Calculated properties

According to r2SCAN+SOC, β-LaS2 (remark: The undoped crystal's own electrons and holes change the coefficient by 10 μV/K or more up to 10¹⁸ per cm³ at 900 K, and the second set's often at heavier doping and lower temperature too. Those values hang on the gap, and on giving electrons and holes the same relaxation time. r2SCAN usually makes a gap too narrow. HSE06 gives these bands a gap of 1.30 eV) has a undoped Seebeck coefficient (600 K) of -197 μV/K and a undoped Seebeck coefficient (900 K) of -132 μV/K.
According to r2SCAN+rVV10, triclinic C18H16Cl2N2O2 (No. 2) has a mean Bader basin volume (C) of 9.3 Å³, a mean Bader basin volume (H) of 5.3 Å³, a mean Bader basin volume (O) of 17.0 Å³, a mean Bader basin volume (N) of 17.8 Å³ and a mean Bader basin volume (Cl) of 30.4 Å³.
At the r2SCAN+rVV10 level, h-BN (P63/mmc) (-0.5% uniaxial strain along [11-20]) shows a lowest optical phonon at the zone centre (negative if imaginary) of 51.97 cm⁻¹, a mean lattice thermal conductivity at 300 K of 212.5 W/(m K), a lattice thermal conductivity across the c axis at 300 K of 315.4 W/(m K), a lattice thermal conductivity along the c axis at 300 K of 6.682 W/(m K) and a mean lattice thermal conductivity at 300 K with a single isotope of each element of 266.3 W/(m K). When unstrained BN (hexagonal (α-BN), P63/mmc) is measured, the thermal conductivity is 2.9 W/(m K) (along c). When unstrained BN (hexagonal, P63/mmc) is measured, the thermal conductivity is 0.2 W/(cm K) (ceramic, 293 K, hot-pressed) and the thermal conductivity is 400 W/(m K) (in the basal plane, 298 K, bulk, approximate).
At the WC level, the (100) surface of Rb3AuI2 (I4/mmm) (5.1 Å film) shows a calculated smallest direct gap of 3.788 eV.